When Ba2PI (space group R-3m) is calculated with r2SCAN, the magnetic moment is 0.00 μB per formula unit.
We ran r2SCAN+U on cobalt ludwigite (Co3O5B) and found that its magnetic moment is 3.00 μB per formula unit.
When NbAs (space group I41md) is calculated with r2SCAN, the magnetic moment is 0.00 μB per formula unit.
When Al3Mg5CaNa3P8 (space group P1) is calculated with r2SCAN, the magnetic moment is 0.00 μB per formula unit.
We ran PBE on TlK4I5 (space group C2/m) and found that its magnetic moment is 0.00 μB per formula unit.
We ran HSE06 on Ni8Co4Fe (space group C2/m) and found that its magnetic moment is 17.04 μB per formula unit.
When NaSmTiO4 (space group P4/nmm) is calculated with r2SCAN (remark: 4f moments left out), the magnetic moment is 0.00 μB per formula unit.
We ran r2SCAN on Sr2CuAsTe (space group P63/mmc) and found that its magnetic moment is 0.00 μB per formula unit.
When KRb2P (space group F-43m) is calculated with LAK, the magnetic moment is 0.00 μB per formula unit.
We ran rev-vdW-DF2 on SCl8 (space group P1) and found that its magnetic moment is 0.00 μB per formula unit.
When Hg5K2Se6 (space group P1) is calculated with r2SCAN+rVV10, the magnetic moment is 0.00 μB per formula unit.
When SrInSi (space group P63/mmc) is calculated with r2SCAN, the magnetic moment is 0.00 μB per formula unit.
We ran r2SCAN+rVV10 on CsPS4 (space group C2221) and found that its magnetic moment is 0.00 μB per formula unit.
We ran LAK on Co3Ga (space group Fm-3m) and found that its magnetic moment is 5.48 μB per formula unit.
When In3Mg4 (space group Immm) is calculated with r2SCAN, the magnetic moment is 0.00 μB per formula unit.
We ran PBEsol on HfWTi2O8 (space group C222) (remark: another spin order may be lower) and found that its magnetic moment is 1.52 μB per formula unit.